Simulation summary

Within r2SCAN+D4, SbAsCl5F3 (space group Cm) is found to have an E_form of -1.4 eV/atom.

NaCuTe (space group P4/nmm) was studied in r2SCAN, where its E_form equals -0.6 eV/atom.

Within r2SCAN+U+rVV10, AgCoBr3 (space group R3c) is found to have an E_form of -0.5 eV/atom.

GeSiS4 (space group I-4) was studied in r2SCAN, where its E_form equals -0.6 eV/atom.

Within r2SCAN+U, BeV2O2F2 (space group I41md) is found to have an E_form of -2.6 eV/atom.

LaRu4B4 (space group P42/n) was studied in r2SCAN, where its E_form equals -0.5 eV/atom.

Within vdW-DF3-opt2, ScSe2S (space group Cmcm) is found to have an E_form of -1.2 eV/atom.

Within PBE, Ca6LuPt3 (space group P63mc) is found to have an E_form of -0.7 eV/atom.

PbSnTe2 (space group R-3m) was studied in r2SCAN+rVV10, where its E_form equals -0.4 eV/atom.

Within r2SCAN, LiRh4AlGe2 (space group R-3m) is found to have an E_form of -0.7 eV/atom.

Measurements on InSb (F-43m) find a formation enthalpy of -30.5 kJ/mol (298.15 K). Within r2SCAN+rVV10, InSb is found to have an E_form of -0.2 eV/atom.

Experiment gives KCuCl3 (P21/c) a formation enthalpy of -667 kJ/mol (single crystal, 298.15 K). sanguite (KCuCl3) (space group P21/c) was studied in r2SCAN, where its E_form equals -1.4 eV/atom.

Within r2SCAN+rVV10, BaYCuCoO5 (space group P4mm) is found to have an E_form of -2.4 eV/atom.

InGaO3 (space group R-3) was studied in SevenNet-l3i5+D3(BJ) (machine-learned potential), where its E_form equals -1.8 eV/atom.

Al4Si9P3 (space group P-4m2) was studied in r2SCAN, where its E_form equals -0.2 eV/atom.

CaPtSn (space group F-43m) was studied in r2SCAN, where its E_form equals -0.8 eV/atom.

CsRbAgBiBr6 (space group P4mm) was studied in PET-OMAD-S (machine-learned potential), where its E_form equals -1.2 eV/atom.

NaV2ReO9 (space group P4/n) was studied in r2SCAN, where its E_form equals -2.2 eV/atom.

SrAuTeF (space group Cmme) was studied in r2SCAN+rVV10, where its E_form equals -2.1 eV/atom.

Within r2SCAN+U, Li5Ni2F12 (space group P1) is found to have an E_form of -2.5 eV/atom.

Fe3Pt (space group R-3m) was studied in r2SCAN, where its E_form equals -0.1 eV/atom.

Within PBE, ScBeSi (space group P-6m2) is found to have an E_form of -0.6 eV/atom.

Within r2SCAN, Li19Nb3Rh2Te5 (space group P4mm) is found to have an E_form of -0.7 eV/atom.

Within r2SCAN, ScVNiAl (space group F-43m) is found to have an E_form of -0.4 eV/atom.